DFT results

Formula & Space group & Theory & Result \\
\hline
trigonal BaGeTeO$_6$ & P$\bar{3}$1c & r2SCAN & Ba 5p orbital occupancy per atom 5.9; band center ε_5p − E$_{VBM}$ of occupied Ba states -9.59 eV; Ge 4s orbital occupancy per atom 0.6; band center ε_4s − E$_{VBM}$ of occupied Ge states -6.93 eV; Ge 4p orbital occupancy per atom 0.9; band center ε_4p − E$_{VBM}$ of occupied Ge states -3.87 eV \\
Sr3Au2Zn & Pnma & r2SCAN & Au 5d orbital occupancy per atom 9.9; DOS-weighted average of E − E$_F$ over occupied Au 5d states -4.75 eV; Zn 3d orbital occupancy per atom 10; DOS-weighted average of E − E$_F$ over occupied Zn 3d states -7.68 eV \\